DFT results

zinc-blende CoSe was studied in r²SCAN+rVV10, where its unit cell volume equals 165.4 Å³, its number of atoms in the cell equals 8 and its volume per atom equals 20.68 Å³.
Within SCAN, CaLu2O4 (No. 227) is found to have a unit cell volume of 836.4 Å³ and a number of formula units Z of 8.
ZrOTe (No. 129) was studied in HSE06, where its unit cell volume equals 126.0 Å³ and its number of formula units Z equals 2.
Mg2Hg4S2TeSe3 (No. 1) was studied in PBEsol, where its unit cell volume equals 330.7 Å³, its number of atoms in the cell equals 12 and its volume per atom equals 27.56 Å³.
Within r²SCAN, wurtzite-derived Zn2PN3 is found to have a unit cell volume of 250.6 Å³ and a number of atoms in the cell of 24.
Within PET-OMat-S (machine-learned potential), Ba4Tl3InBi4 (No. 8) is found to have a unit cell volume (Z = 2) of 1001 Å³.
Within r²SCAN+rVV10, Ag2HfBr5I (No. 107) is found to have a unit cell volume (Z = 2) of 631.9 Å³.
Within PBEsol, ZnGa2STe2Se (No. 1) is found to have a unit cell volume (7 atoms) of 181.5 Å³.
Within r²SCAN, CoNb2O6 (No. 12) is found to have a unit cell volume of 220.3 Å³ and a number of atoms in the cell of 18.
Within r²SCAN+rVV10, NaTl3Np2S6 (No. 12) is found to have a unit cell volume of 625.9 Å³ and a number of formula units Z of 2.
Within r²SCAN, ScW7 (No. 229) is found to have a unit cell volume of 258.7 Å³ and a number of formula units Z of 2.
Within r²SCAN+rVV10, Ni2BeBi (No. 129) is found to have a unit cell volume (8 atoms) of 119.4 Å³ and a volume per atom of 14.92 Å³.